## Na$_{3}$Ba$_{2}$B$_{6}$O$_{12}$F (P6$_{3}$/m, No. 176)
r²SCAN results
F-site V$_{zz}$: 0.65 ×10²¹ V/m²
asymmetry parameter η of the F EFG tensor: 0.00

## Mg$_{2}$Pt$_{4}$Cu$_{2}$B (I4/mmm, No. 139)
r²SCAN results
Mg-site V$_{zz}$: -0.93 ×10²¹ V/m²
asymmetry parameter η of the Mg EFG tensor: 0.00
absolute value of eQV_zz/h at the magnesium nucleus: 4.47 MHz
highest-frequency Mg NQR line: 1.34 MHz
asymmetry parameter η of the Cu EFG tensor: 0.00

## Sr$_{4}$AlSn$_{3}$ (Pmm2, No. 25)
r²SCAN results
Al-site V$_{zz}$: 0.87 ×10²¹ V/m²
asymmetry parameter η of the Al EFG tensor: 0.59
absolute value of eQV_zz/h at the aluminum nucleus: 3.08 MHz
highest-frequency Al NQR line: 0.873 MHz

## C$_{6}$H$_{4}$PbS$_{2}$ (P2$_{1}$/c, No. 14)
r2SCAN+rVV10 results
Pb-site V$_{zz}$: 14.1 ×10²¹ V/m²
asymmetry parameter η of the Pb EFG tensor: 0.49

## MgAlF$_{5}$ (Immm, No. 71)
r²SCAN results
Mg-site V$_{zz}$: -3.17 ×10²¹ V/m²
asymmetry parameter η of the Mg EFG tensor: 0.62
absolute value of eQV_zz/h at the magnesium nucleus: 15.3 MHz
highest-frequency Mg NQR line: 4.30 MHz
Al-site V$_{zz}$: -0.77 ×10²¹ V/m²
asymmetry parameter η of the Al EFG tensor: 0.02

## SrNi$_{2}$Sb$_{2}$ (P4/nmm, No. 129)
r²SCAN results
Sr-site V$_{zz}$: 1.19 ×10²¹ V/m²
asymmetry parameter η of the Sr EFG tensor: 0.00
absolute value of eQV_zz/h at the strontium nucleus: 8.81 MHz
highest-frequency Sr NQR line: 1.47 MHz

## Cu$_{2}$HgSiTe$_{2}$S$_{2}$ (C2, No. 5)
r²SCAN results
Te-site V$_{zz}$: 35.7 ×10²¹ V/m²
asymmetry parameter η of the Te EFG tensor: 0.75
S-site V$_{zz}$: 8.91 ×10²¹ V/m²
asymmetry parameter η of the S EFG tensor: 0.54
absolute value of eQV_zz/h at the sulfur nucleus: 15.0 MHz
highest-frequency S NQR line: 7.83 MHz

## Cs2K2HgBi2 (R-3m)
r2SCAN+rVV10 results
Cs-site V$_{zz}$: 8.21 ×10²¹ V/m²
asymmetry parameter η of the Cs EFG tensor: 0.00
absolute value of eQV_zz/h at the cesium nucleus: 0.681 MHz
highest-frequency Cs NQR line: 0.146 MHz
K-site V$_{zz}$: 0.83 ×10²¹ V/m²
asymmetry parameter η of the K EFG tensor: 0.00

## Sr3CaMg4 (P4/mmm)
r²SCAN results
Ca-site V$_{zz}$: 0.64 ×10²¹ V/m²
asymmetry parameter η of the Ca EFG tensor: 0.00
absolute value of eQV_zz/h at the calcium nucleus: 0.631 MHz
highest-frequency Ca NQR line: 0.135 MHz

## LaZn9Ga3 (C2/m)
r²SCAN results
La-site V$_{zz}$: 2.54 ×10²¹ V/m²
asymmetry parameter η of the La EFG tensor: 0.78
absolute value of eQV_zz/h at the lanthanum nucleus: 12.6 MHz
highest-frequency La NQR line: 2.53 MHz

## YSi (Pnma, No. 62)
r²SCAN results
Y-site V$_{zz}$: -1.98 ×10²¹ V/m²
asymmetry parameter η of the Y EFG tensor: 0.18
Si-site V$_{zz}$: -2.83 ×10²¹ V/m²
asymmetry parameter η of the Si EFG tensor: 0.56

## BaPdGe$_{2}$ (Cmcm, No. 63)
r²SCAN results
Ba-site V$_{zz}$: 2.80 ×10²¹ V/m²
asymmetry parameter η of the Ba EFG tensor: 0.18
absolute value of eQV_zz/h at the barium nucleus: 16.0 MHz
highest-frequency Ba NQR line: 8.03 MHz
Pd-site V$_{zz}$: -3.31 ×10²¹ V/m²
asymmetry parameter η of the Pd EFG tensor: 0.83